{"compound": "ScRb3Cl6", "space_group": "Fm-3m, cubic", "method": "diffusion Monte Carlo on cohesion (with LDA's fixed nodes, against r2SCAN)", "correction by diffusion Monte Carlo to the cohesive energy [eV per atom]": 0.04}
{"compound": "Ca2BaO3", "space_group": "P-3m1, trigonal", "method": "diffusion Monte Carlo on cohesion (with LDA's fixed nodes, against r2SCAN)", "correction by diffusion Monte Carlo to the cohesive energy [eV per atom]": -0.17}